Simulation summary

According to r2SCAN with HSE06 band edges, a S-on-N substitution (S_N) in SrWON2 (space group P1) (Wyckoff position 1a at (0.26, 0.71, 0.74), chemical potentials set by the host's decomposition phases) (remark: further charges may be stable) has an E_form at the VBM (q = +1) of 1.63 eV, an E_form at the VBM (q = 0) of 2.89 eV and an E_form at the VBM (q = -1) of 4.04 eV.
According to r2SCANh, CaCrF5 (space group C2/c) has a calculated direct gap Eg^dir of 4.47 eV, a ρ of 3.16 g/cm³ and an energy relative to competing phases of 6 meV atom⁻¹.
According to HSE06, lithium oxalate (space group P21/c) has a calculated direct gap Eg^dir of 5.29 eV.
According to r2SCAN+rVV10, C17H19ClN2Ti (space group P-1) has a m*_DOS (electrons) of 17 m0, an effective density of states at the conduction band edge at room temperature of 1.8e+21 cm⁻³, an energy offset of the second conduction band from the first of 0.77 eV, a hole effective mass mp* of 44 m0, a density-of-states mass md* for holes of 13 m0 and a valence-band effective DOS at room temperature of 1.1e+21 cm⁻³.
At the r2SCAN+U level, K2PuSnBr8 (space group P2/m) shows a 3p-projected electron count per K site in the occupied bands of 6.0, a normalized first moment of the occupied K 3p projected density of states about the VBM of -13.12 eV, a 6d-projected electron count per Pu site in the occupied bands of 1.8, a 5f-projected electron count per Pu site in the occupied bands of 5.3, a normalized first moment of the occupied Pu 5f projected density of states about the VBM of -1.14 eV and a 5s-projected electron count per Sn site in the occupied bands of 1.6.
According to HSE06, HfZrSi2O8 (space group I-4m2) has a V/N of 10.8 Å³ per atom.
According to HSE06 with spin–orbit coupling, Ba5Sb4 (space group Cmce) has an undoped Seebeck coefficient at 600 K of 210 μV K⁻¹ and an undoped Seebeck coefficient at 900 K of 109 μV K⁻¹.
At the vdW-DF2 level, Ag8Ga (space group I4/mmm) (constrained to the Ag8Pb lattice) (remark: doubtful) shows a density of states within about 0.2 eV of the Fermi energy of 0.358 states/eV per atom.
According to r2SCAN+rVV10, Pb3TcO6 (space group Cmc21) has a heat of formation of -1.37 eV/atom.
At the r2SCAN with HSE06 band edges level, Ce on Lu's site in RbLuO2 (space group R-3m) shows a zero-phonon transition energy for hole capture by the q = 0 defect of 3.34 eV, an E_rel (h⁺ capture at q = 0) of 1.01 eV, an average vibrational quantum for hole capture by a center of charge 0 of 58 meV, a lower bound on the electron–phonon coupling strength (Huang–Rhys S) for hole capture at defect charge 0 of 17.3, a classical hole capture barrier (q = 0) of 1.34 eV and a luminescence band maximum for radiative capture of a hole by the defect with charge 0 of 2.33 eV.
At the LDA level, Rb2LiIrBr6 (space group P-3m1) shows an average electronic part of the relative permittivity of 3.624, a mean long-wavelength refractive index of 1.904 and a refractive index difference ne − no of -0.011.
According to HSE06, the Zn–vacancy pair moving on the B sublattice in zincblende boron nitride (space group F-43m) (4- charge state) (remark: The guest and the vacancy have formal charges of one sign, so they may repel, and be kept together only by the definition) has a migration barrier for 3D percolation of 3.29 eV and a highest solute-jump saddle-point energy Esp of 1.38 eV.
At the r2SCAN+rVV10 and r2SCAN level, SnSe (space group P21/m) shows an effective LO phonon energy ħω_LO of 21 meV.
According to r2SCAN+rVV10, MgSb4Se7 (space group C2/m) has a ρ of 5.48 g/cm³, an energy relative to competing phases of 13 meV atom⁻¹ and a cohesive energy (E_coh) of 3.13 eV/atom.
According to r2SCAN+rVV10, cubic TiN (100) on top of cubic BaTe (100) has a shortest film–substrate distance of 3.15 Å and an interface dipole barrier of 0.0465 eV.
At the r2SCAN level, Na6PtGe2 (space group R-3m) shows a V/N of 24.1 Å³ per atom.
According to r2SCAN, AmIrIn (space group P-62m) has a Vzz at the In nucleus of 3.30 ×10²¹ V/m², an indium electric field gradient (EFG) asymmetry parameter of 0.39, a magnitude of e²qQ/h at the In site of 61.5 MHz and a max. NQR freq. (In) of 10.1 MHz.
At the PET-OMat-S (machine-learned potential) level, Cr7Ge (space group Pm-3) shows a bulk modulus B0 of 219 GPa.
According to r2SCAN+rVV10 with HSE06 band edges, a β-TeO3 (0001)/hexagonal MoTe2 (0001) heterostructure has a valence band step from MoTe2 to TeO3 of -2.87 eV and a conduction band step from MoTe2 to TeO3 of -0.933 eV.
At the r2SCAN level, Sr3Ga2Si2 (space group Immm) shows an elastic constant C44 of 30.4 GPa, an elastic constant C55 of 32.7 GPa and an elastic constant C66 of 39.8 GPa.
According to r2SCAN+rVV10, Li2CaThCl8 (space group P-1) has a mean Bader charge on lithium atoms of 0.90 e, a mean Bader charge on calcium atoms of 1.61 e, a mean Bader charge on thorium atoms of 2.63 e and a mean Bader charge on chlorine atoms of -0.76 e.
At the r2SCAN level, Cu2ZnF8 (space group P21/c) shows a 3d-projected electron count per Cu site in the occupied bands of 8.8, a normalized first moment of the occupied Cu 3d projected density of states about the VBM of -2.39 eV, a 3d-projected electron count per Zn site in the occupied bands of 9.9, a normalized first moment of the occupied Zn 3d projected density of states about the VBM of -3.32 eV, a 2p-projected electron count per F site in the occupied bands of 5.6 and a normalized first moment of the occupied F 2p projected density of states about the VBM of -2.70 eV.
At the r2SCAN+rVV10 level, Au2GeS3 (space group Cmc21) shows a bulk modulus B0 of 26 GPa.
According to PBEsol, the (10-10) surface plane of Ca3STe2 (space group P63/mmc) (t_film = 7.3 Å) (remark: doubtful: the cells may differ in a second way, such as a distortion that only some of them made, so their differences needn't come from the stated change) has a calculated bandgap energy of 0.46 eV.